Computed values

We ran DFT-r2SCAN on a configurationally random alloy of Sr₀.₂₅Ca₀.₇₅MoO₄ in I4₁/a, tetragonal and found that its average first-neighbour Ca–O interatomic distance is 2.47 Å and its average first-neighbour Sr–O interatomic distance is 2.55 Å.